DFT results

Y2Te3 [C2/m] / r2SCAN+rVV10 / second-order elastic constant C46: 5.6 GPa
La6Ag5 [Immm] / DFT-r2SCAN / second-order elastic constant C44: 10.5 GPa / second-order elastic constant C55: 10.3 GPa / second-order elastic constant C66: 11.8 GPa
La8CoCu2 [C2/m] / DFT-r2SCAN / second-order elastic constant C46: 2.2 GPa
HoGaO3 [Pnma] / DFT-r2SCAN / second-order elastic constant C44: 99.1 GPa / second-order elastic constant C55: 85.3 GPa / second-order elastic constant C66: 134 GPa
K2Co(H2P2O7)2·2H2O [P-1] / r2SCAN+U / second-order elastic constant C44: 12.3 GPa / second-order elastic constant C55: 8.3 GPa / second-order elastic constant C66: 9.4 GPa / second-order elastic constant C14: 0.6 GPa / second-order elastic constant C15: 2.8 GPa / second-order elastic constant C16: 6.6 GPa
Ba2CaPd3Bi4 [P-4m2] / r2SCAN+rVV10 / second-order elastic constant C11: 80.3 GPa / second-order elastic constant C12: 44.8 GPa / second-order elastic constant C13: 48.8 GPa / second-order elastic constant C33: 79.4 GPa / second-order elastic constant C44: 24.0 GPa / second-order elastic constant C66: 23.1 GPa
Ba2Cu2O3 [C2/m] / DFT-r2SCAN / second-order elastic constant C46: 5.4 GPa
CsLiCrO4 (cesium lithium chromate) [P21/c] / DFT-r2SCAN / second-order elastic constant C46: -1.2 GPa
La3Mg2Au3In [Amm2] / DFT-r2SCAN / second-order elastic constant C11: 91.6 GPa / second-order elastic constant C12: 62.0 GPa / second-order elastic constant C13: 60.7 GPa / second-order elastic constant C22: 91.0 GPa / second-order elastic constant C23: 44.4 GPa / second-order elastic constant C33: 93.1 GPa
CaPtSn2 [Cmcm] / DFT-r2SCAN / second-order elastic constant C44: 17.0 GPa / second-order elastic constant C55: 56.2 GPa / second-order elastic constant C66: 28.0 GPa
Zr2CoRh [P21/m] / DFT-r2SCAN / second-order elastic constant C46: 3.6 GPa
C10H12MnN2O8S2 [P21/c] / r2SCAN+rVV10 / second-order elastic constant C11: 90.0 GPa / second-order elastic constant C12: 22.5 GPa / second-order elastic constant C13: 31.5 GPa / second-order elastic constant C22: 50.8 GPa / second-order elastic constant C23: 10.4 GPa / second-order elastic constant C33: 33.4 GPa